Computed values

According to r2SCAN+U, KCoVSiO₆ (space group C2, No. 5) has a theoretical density of 3.64 g cm⁻³ and an E_compound − E_competing phases of 47 meV per atom. At the r2SCAN+U level, BiCoO₃ (space group Pnma, No. 62) shows a magnetic moment per atom of 0.0 μ_B/atom.